DFT results

r²SCAN gives FHMg [Pmn2_1] a unit cell volume of 62.56 Å³ and a number of atoms in the cell of 6.
r²SCAN predicts that Ba2Pt6SbSi [C2/m] has a unit cell volume (Z = 2) of 450.6 Å³ and a volume per atom of 22.53 Å³.
PBE+rVV10L predicts that Li4CaCdSi2 [R-3m] has a unit cell volume (hexagonal axes, 24 atoms) of 408.1 Å³.
GGA-PBE gives AlGaN3Sc [P3m1] a unit cell volume of 59.58 Å³ and a number of formula units Z of 1.
GGA-PBEsol gives NaBaSrO6I [R3] a unit cell volume (hexagonal axes, 30 atoms) of 531.7 Å³ and a volume per atom of 17.72 Å³.
SevenNet-0 (machine-learned potential) gives EuLi4P3 [P4/mmm] a unit cell volume (Z = 1) of 139.1 Å³.
r²SCAN predicts that FeLi3N2 [P-4m2] has a unit cell volume (6 atoms) of 54.12 Å³.
PET-OMat-S+D3(BJ) (machine-learned potential) predicts that Nb2O10TaV [Amm2] has a unit cell volume of 467.3 Å³ and a number of atoms in the cell of 28.
r²SCAN predicts that RbBaTeF [P4/nmm] has a unit cell volume (8 atoms) of 259.8 Å³.
r²SCAN predicts that CaSn2Te3 [Immm] has a unit cell volume (12 atoms) of 392.6 Å³.
GGA-PBEsol predicts that CNNbZr [P4/mmm] has a unit cell volume (4 atoms) of 45.73 Å³ and a volume per atom of 11.43 Å³.
GGA-PBEsol predicts that Mg2Zn3S4Te [R3m] has a unit cell volume (hexagonal axes) of 666.3 Å³, a number of atoms in the cell of 30 and a volume per atom of 22.21 Å³.
BLYP predicts that CsO6RbSb2 [Fm-3m] has a unit cell volume of 605.9 Å³, a number of formula units Z of 4 and a volume per atom of 15.15 Å³.
rev-vdW-DF2 gives O6Pb2TiZr [I4mm] a unit cell volume (20 atoms) of 271.4 Å³.
r2SCAN+rVV10 predicts that I4Nb [Cc] has a unit cell volume of 1427 Å³ and a number of formula units Z of 8.
LAK predicts that cubic perovskite F3KMg has a unit cell volume (Z = 1) of 62.16 Å³.